RbWSbO6 (Ima2) by r²SCAN -> number of electrons in occupied 5p states per Sb atom 1.0, occupied Sb 5p band center relative to the valence band maximum -4.73 eV, number of electrons in occupied 2p states per O atom 5.0, occupied O 2p band center relative to the valence band maximum -2.26 eV
TlZnRuCl6 (P312) by r2SCAN+rVV10 -> unsigned on-site spin magnetic moment (Ru, w/ SOC) 0.70 Bohr magnetons
TiHfN2 (P4/mmm, No. 123) by r²SCAN -> SC gap 2.7 meV, spread in the pairing gap Δ 66 %, London penetration depth λ_L 36 nm, superconducting coherence length 31 nm, phonon-enhanced Sommerfeld coefficient 7.7 mJ/(K² mol of formula units), Fermi-level density of states g(E_F) summed over spin 0.40 per eV per atom
Au2NiLa2 (C2/m, No. 12) by r²SCAN -> abs. cross section per particle volume (small sphere in water, 400–700 nm) 21 μm²/μm³, abs. cross section per particle volume (small sphere in water, 700–1350 nm) 5.8 μm²/μm³
Y4GeSe3 (Cmmm) by r²SCAN -> ⟨ε_2^inter⟩ (800–2500 nm) 4.3
HgIn4P4S (R3m) by r2SCAN + SOC (remark: The undoped crystal's own electrons and holes change the coefficient by 10 μV/K or more up to 10¹⁸ per cm³ at 900 K, and the second set's often at heavier doping and lower temperature too. Those values hang on the gap, and on giving electrons and holes the same relaxation time. r2SCAN usually makes a gap too narrow. HSE06 gives these bands a gap of 1.16 eV) -> intrinsic σ/τ along the a axis at 600 K 0.0020 ×10¹⁸ per Ω m s, intrinsic σ/τ along the a axis at 900 K 0.044 ×10¹⁸ per Ω m s, σ_c/τ (undoped, 600 K) 0.0020 ×10¹⁸ per Ω m s, σ_c/τ (undoped, 900 K) 0.045 ×10¹⁸ per Ω m s
RuCr2S5 (Cm, No. 8) by r2SCAN+rVV10 -> average volume per atom 16.2 Å3/atom
Rh3TlCs2F12 (R-3m, No. 166) by r²SCAN -> effective mass of electrons 4.60 m_e
Y2TaPd9 (P4/mmm) by r²SCAN -> interband part of Im ε(ω) at a photon energy of 3 eV 23, interband part of Im ε(ω) at a photon energy of 5 eV 8.7
TlNbWO6 (Imma) by r2SCAN shifted to the HSE06 gap -> refractive index n along [100] at λ = 589 nm 2.37, refractive index along the b axis at 589 nm 2.40, refractive index n in the crystallographic c direction at λ = 589 nm 2.39
Sn3GaIn12 (P4/mmm, No. 123) by r²SCAN -> In 5s partial density of states at the Fermi level per eV per In atom 0.13, In 5p partial density of states at the Fermi level per eV per In atom 0.28, Ga 4s partial density of states at the Fermi level per eV per Ga atom 0.11, Ga 4p partial density of states at the Fermi level per eV per Ga atom 0.35, Sn 5s partial density of states at the Fermi level per eV per Sn atom 0.082, Sn 5p partial density of states at the Fermi level per eV per Sn atom 0.46
PdBiS (P213, No. 198) by r²SCAN -> distance between the nearest palladium and sulfur atoms 2.56 Å, distance between the nearest bismuth and sulfur atoms 2.64 Å
NbP2S8 (101) surface (P-4n2, No. 118), top layer half a plane of S, then S, from the bulk band edges by r²SCAN -> valence band maximum below the vacuum level 6.02 eV
NbFr5O4F2 (Amm2, No. 38) by r2SCAN+rVV10 -> effective mass of electrons 0.42 m_e
Rb3CoC6N6 (P21/c, No. 14) by r2SCAN shifted to the HSE06 gap -> optical absorption edge at 1 μm⁻¹ (direct transitions only) 6.96 eV, calculated absorption edge offset above E_g 0.09 eV, optical absorption edge at 10 μm⁻¹ (direct transitions only) 7.79 eV, linear absorption coefficient (direct transitions, 589 nm) 0.00 per μm, photovoltaic efficiency limit of a 0.5 μm film from direct optical transitions 0.0 %
RuGd2NaO6 (P21/c, No. 14) by r²SCAN -> mean Bader basin volume V_Bader of Na 7.0 Å3, mean Bader basin volume V_Bader of Gd 14.4 Å3, mean Bader basin volume V_Bader of Ru 9.6 Å3, mean Bader basin volume V_Bader of O 13.1 Å3